Simulation summary

1. ordered Sn0.125Si0.875C (Pm, monoclinic): PBEsol lowest zone-center optical phonon frequency (negative if imaginary) 119.6 cm⁻¹, average high-frequency dielectric constant 7.566, orientationally averaged refractive index in the long-wavelength limit 2.751
2. Na3Cl2I (P-3m1, trigonal), +2.4% (0001) biaxial strain, out-of-plane dimension fixed: PBE static ε_r 9.0
3. Li2Na2TeO5 (C2/m, monoclinic): HSE06 calculated smallest direct band-gap energy E_g,dir 4.74 eV
4. KTaO3 (Pm-3m), +2.4% biaxial strain in the (001) plane, other dimensions held: r2SCAN avg. NN distance r_NN 2.189 Å, shortest Ta nearest-neighbour distance 1.998 Å, maximum first-shell Ta–neighbour separation r_max 2.046 Å
5. CaLaScO4 (C2/m): PBE density 4.73 g cm⁻³, E_compound − E_competing phases 81 meV per atom, cohesive energy E_c 6.52 eV atom⁻¹
6. CoFeGaO4 (Imma): r²SCAN+U mean atomic volume 10.5 Å³/atom
7. HfK2I6 (I4/m, tetragonal): vdW-DF-cx enthalpy of formation -1.18 eV atom⁻¹
8. Ga3CaN3 (R3m, rhombohedral): HSE06 calculated smallest direct band-gap energy E_g,dir 2.46 eV
9. GaMnNi2 (I4/mmm, tetragonal): r²SCAN, from the Fermi surface average plasma frequency 6.73 eV
10. HgSrS2 (Pnnm, orthorhombic): r2SCAN magnetic moment 0.00 μ_B/atom
11. SrGeN2 (R-3m, rhombohedral): HSE06 with spin-orbit coupling minimum direct gap minus fundamental gap from HSE06 with spin-orbit coupling 0.00 eV, SOC-induced band gap narrowing (HSE06) 0.00 eV
12. Y3Si5 on Si, 3/3 Sn in plane 1, doped to 2 × 10²⁰ cm⁻³: PBE electron Schottky barrier -0.0105 eV, work of separation 2.56 J/m^2, depth of the Fermi energy within the bands of the slab itself 0.010 eV, decimal logarithm of the specific contact resistivity ρ_c on the p-doped semiconductor -8.03 Ω cm²